1. orthorhombic Sc6PtGa5 in Cmmm, #65: r2SCAN meta-GGA DOS at EF 0.48 per eV per atom
2. Fe2TaGe in Fm-3m: r2SCAN meta-GGA DOS at EF 0.26 per eV per atom
3. tetragonal YMgAu2 in P4/mmm, #123: r2SCAN meta-GGA DOS at EF 0.44 per eV per atom
4. κ-Zr9Mo4S: r2SCAN meta-GGA DOS at EF 0.85 per eV per atom
5. hexagonal NiRhP in P-62m, #189: r2SCAN meta-GGA DOS at EF 0.42 per eV per atom
6. Sc3CuZn3 in Imm2: r2SCAN meta-GGA DOS at EF 0.69 per eV per atom
7. tetragonal Y2MnNi3As4 in P-4m2, #115: r2SCAN meta-GGA DOS at EF 0.37 per eV per atom
8. CaNiPdP2 in I-4m2: r2SCAN meta-GGA DOS at EF 0.41 per eV per atom
9. BaCaMg2Au4 in R-3m: r2SCAN meta-GGA DOS at EF 0.45 per eV per atom
10. tetragonal Mg4Zr in I4/mmm, #139: r2SCAN meta-GGA DOS at EF 0.48 per eV per atom
11. Mg2FeCoGe2 in Ibam: r2SCAN meta-GGA DOS at EF 0.26 per eV per atom
12. tetragonal Rb4Np3O10 in I4/mmm, #139: r2SCAN+U DOS at EF 0.089 per eV per atom
13. tetragonal Ca2Cu4Ga3Ge in P-4m2, #115: r2SCAN meta-GGA DOS at EF 0.36 per eV per atom
14. orthorhombic Zr2AgN in Cmcm, #63: r2SCAN meta-GGA DOS at EF 0.36 per eV per atom
15. rhombohedral Ba12SrPd7 in R-3, #148: r2SCAN meta-GGA DOS at EF 0.40 per eV per atom
16. tetragonal Ba2Pt4ZnSn3 in P-4m2, #115: r2SCAN meta-GGA DOS at EF 0.52 per eV per atom
17. hexagonal Mn4InGeC2 in P-6m2, #187: r2SCAN meta-GGA DOS at EF 0.29 per eV per atom
18. Sc5Pd2 in Cccm: r2SCAN meta-GGA DOS at EF 0.79 per eV per atom
19. Sr2AuGa3 in Pmm2: r2SCAN meta-GGA DOS at EF 0.29 per eV per atom
20. trigonal Sr3ScV2O9 in P-3m1, #164: r2SCAN+U DOS at EF 0.17 per eV per atom
21. beta-WB: r2SCAN meta-GGA DOS at EF 0.38 per eV per atom
22. rhombohedral Ca3La5Se8 in R-3m, #166: r2SCAN+rVV10 DOS at EF 0.39 per eV per atom
23. CoIrCuGe in F-43m: r2SCAN meta-GGA DOS at EF 0.27 per eV per atom
24. tetragonal Ag5SF4 in I4/m, #87: r2SCAN meta-GGA DOS at EF 0.48 per eV per atom